Calculated properties

Sc2Rh2TeS (P-4m2) was studied in HSE12 (remark: doubtful: it includes the strain energy of another functional's geometry), where its energy of mixing ΔE_mix (reference states: ScRhTe and ScRhS, both in space group F-43m) equals 51.02 meV per atom.